First-principles data

When Pt$_2$Co$_3$Mo$_3$ (Pmm2, No. 25) is calculated with DFT (PBEsol), the cell volume (8 atoms) is 109.3 Å³ and the volume per atom is 13.66 Å³.

When Pb$_2$OSe (I-42d, No. 122) is calculated with PBE0, the unit cell volume (Z = 4) is 468.9 Å³.

We ran HSE06 hybrid DFT on Ir$_3$PuB$_2$ (P6/mmm, No. 191) and found that its cell volume is 79.94 Å³ and its number of atoms in the cell is 6.

When K2GaAlO4 (P2/m) is calculated with r2SCAN+rVV10, the unit cell volume is 91.96 Å³ and the number of formula units Z is 1.

When Si$_2$CGe (R3m, No. 160) is calculated with PET-OMAD-S (machine-learned potential), the cell volume (hexagonal axes, Z = 3) is 180.2 Å³ and the volume per atom is 15.02 Å³.

We ran rev-vdW-DF2 on AlGa$_3$B$_2$N$_6$ (Amm2, No. 38) and found that its cell volume V is 320.9 Å³ and its number of formula units Z is 2.

When Ce$_6$Si$_4$S$_{17}$ (P-1, No. 2) is calculated with DFT (PBEsol), the volume of the unit cell (Z = 2) is 1221 Å³ and the volume per atom is 22.61 Å³.

We ran EAM (force field) on Al (I4/mmm, No. 139) and found that its unit-cell volume is 33.50 Å³, its number of atoms in the cell is 2 and its volume per atom is 16.75 Å³.

We ran HSE06 hybrid DFT on SnAg$_2$PbS$_4$ (I222, No. 23) and found that its unit-cell volume (Z = 2) is 391.8 Å³ and its volume per atom is 24.49 Å³.

We ran PET-MAD-S 1.6 (machine-learned potential) on MgHgZnS3 (P3m1) and found that its cell volume is 110.5 Å³, its number of formula units Z is 1 and its volume per atom is 18.41 Å³.

We ran r2SCAN meta-GGA on NbB$_3$ (P6$_3$/mmc, No. 194) and found that its unit cell volume (16 atoms) is 158.4 Å³.

We ran DFT (PBEsol) on Ti2MoPtSi4 (Pm) and found that its unit cell volume is 117.0 Å³, its number of formula units Z is 1 and its volume per atom is 14.63 Å³.

We ran r2SCAN meta-GGA on Co$_5$W$_4$Nb (P4/mmm, No. 123) and found that its conventional cell volume is 132.2 Å³ and its number of atoms in the cell is 10.

When FeNi (R-3m, No. 166) is calculated with DFT (PBEsol), the cell volume V (hexagonal axes) is 64.69 Å³ and the number of atoms in the cell is 6.

When LaGe2NbO6 (Amm2) is calculated with DFT (PBE), the unit cell volume (Z = 2) is 349.9 Å³.

When BAlN$_2$ (R3m, No. 160) is calculated with DFT (PBEsol), the unit cell volume (hexagonal axes) is 98.36 Å³ and the number of atoms in the cell is 12.